Computed values

| Crystal | Symmetry | System | Method | Result | experimental value |
|---|---|---|---|---|---|
| Ti2NbCN2 | I4mm | - | r²SCAN+SOC | density of electronic states g(E) within roughly 0.2 eV on either side of the Fermi level 0.302 states/eV per atom; polarization-averaged intraband plasma energy 7.033 eV; in-plane Drude plasma frequency 8.034 eV; ω$_p$ ∥ c 4.396 eV; ⟨ρλ⟩ (orientational average) 7.775 10⁻¹⁶ Ω m²; resistivity–mean free path product in the basal plane 6.163 10⁻¹⁶ Ω m² | - |
| NaTaN$_2$ | R-3m | (11-20)-plane biaxial strain: -0.8% | GGA-PBEsol | bulk modulus K 152 GPa | - |
| SrI$_2$ | Pnnm | - | vdW-DF3-opt2 | theoretical density 4.15 g cm⁻³; energy relative to competing phases 36 meV per atom | SrI2 (Pbca): density = 4.4 g/cm³ (298 K) |
| LuNi2Pb | Fm-3m | - | PBEsol, quasi-harmonic to first order | direction-averaged linear CTE at 300 K from PBEsol 17.9 ppm/K; mode-averaged Grüneisen parameter at 300 K calculated with the PBEsol functional 2.55; PBEsol thermal pressure coefficient at 300 K 6.38 MPa/K | - |
| Al(OH)$_3$ | R-3c | - | r²SCAN+rVV10 | calculated min. direct gap 4.47 eV | - |
| CsLuHf$_2$O$_6$ | Immm | - | r²SCAN+rVV10 | energy relative to competing phases 41 meV per atom | - |
| LiScMg$_2$Sn$_2$ | P-4m2 | - | r²SCAN | high-frequency dielectric constant ε$_∞$ 13.27 | - |
| Janus SnSSe | P3m1 | sheet, 5 layers | PBE+D3(BJ) | energy of cleavage 0.37 J m-2 | - |